AlV₂B₂O₈ (space group P2₁/c, monoclinic) / HSE06 hybrid DFT / theoretical least direct gap: 2.23 eV / density: 3.98 g/cm³ / energy above competing phases: 42 meV/atom
LaCu₂Al₉ (space group I4₁/amd, tetragonal) / r2SCAN meta-GGA / quadrupole coupling size (Cu): 3.32 MHz / highest NQR line (Cu): 1.68 MHz